DFT results

With r2SCAN, we obtain for Sr3Ga2Ge2 [Immm] a second-order elastic constant C44 of 28.0 GPa, a second-order elastic constant C55 of 31.7 GPa and a second-order elastic constant C66 of 38.1 GPa.
With r2SCAN, we obtain for Ga5Ir2Y [Immm, orthorhombic] a second-order elastic constant C11 of 123 GPa, a second-order elastic constant C12 of 114 GPa, a second-order elastic constant C13 of 78.5 GPa, a second-order elastic constant C22 of 145 GPa, a second-order elastic constant C23 of 104 GPa and a second-order elastic constant C33 of 182 GPa.
With r2SCAN, we obtain for Ni8Al [I4/mmm] a second-order elastic constant C11 of 379 GPa, a second-order elastic constant C12 of 83.1 GPa, a second-order elastic constant C13 of 170 GPa, a second-order elastic constant C33 of 290 GPa, a second-order elastic constant C44 of 144 GPa and a second-order elastic constant C66 of 57.5 GPa.
With r²SCAN+rVV10, we obtain for FeIn2Te3Se [P1] a second-order elastic constant C24 of 3.2 GPa, a second-order elastic constant C25 of 0.3 GPa, a second-order elastic constant C26 of -1.3 GPa, a second-order elastic constant C34 of 2.8 GPa, a second-order elastic constant C35 of 2.3 GPa and a second-order elastic constant C36 of -0.9 GPa.
Calculations on HfGeSi [Cmcm, orthorhombic] with r2SCAN yield a second-order elastic constant C11 of 243 GPa, a second-order elastic constant C12 of 75.6 GPa, a second-order elastic constant C13 of 87.7 GPa, a second-order elastic constant C22 of 171 GPa, a second-order elastic constant C23 of 79.3 GPa and a second-order elastic constant C33 of 274 GPa.
Calculations on Zn3Ag2Mg2 [C2/m, monoclinic] with r2SCAN yield a second-order elastic constant C46 of 7.6 GPa.
With r²SCAN+U, we obtain for CoCa2SbO6 [P2_1/c, monoclinic] a second-order elastic constant C44 of 99.2 GPa, a second-order elastic constant C55 of 78.3 GPa, a second-order elastic constant C66 of -53.3 GPa, a second-order elastic constant C15 of -1.5 GPa, a second-order elastic constant C25 of -1.0 GPa and a second-order elastic constant C35 of 0.9 GPa.
Calculations on GaCd2CuS4 [Cm, monoclinic] with r2SCAN yield a second-order elastic constant C44 of 22.0 GPa, a second-order elastic constant C55 of 27.5 GPa, a second-order elastic constant C66 of 19.0 GPa, a second-order elastic constant C15 of 16.1 GPa, a second-order elastic constant C25 of -0.3 GPa and a second-order elastic constant C35 of 2.3 GPa.
Calculations on Zn3Ag2Y2 [C2/m, monoclinic] with r2SCAN yield a second-order elastic constant C11 of 114 GPa, a second-order elastic constant C12 of 63.0 GPa, a second-order elastic constant C13 of 58.8 GPa, a second-order elastic constant C22 of 135 GPa, a second-order elastic constant C23 of 52.3 GPa and a second-order elastic constant C33 of 128 GPa.
Calculations on Al11MnLa [C2/m, monoclinic] with r2SCAN yield a second-order elastic constant C44 of 50.9 GPa, a second-order elastic constant C55 of 47.7 GPa, a second-order elastic constant C66 of 55.3 GPa, a second-order elastic constant C15 of 0.3 GPa, a second-order elastic constant C25 of -6.0 GPa and a second-order elastic constant C35 of 3.0 GPa.
With r2SCAN, we obtain for Fe3Ca2B5 [C2, monoclinic] a second-order elastic constant C11 of 212 GPa, a second-order elastic constant C12 of 22.2 GPa, a second-order elastic constant C13 of 70.1 GPa, a second-order elastic constant C22 of 319 GPa, a second-order elastic constant C23 of 76.9 GPa and a second-order elastic constant C33 of 265 GPa.
Calculations on Y2Si4CN6 [P2_1/c, monoclinic] with r2SCAN yield a second-order elastic constant C46 of 1.0 GPa.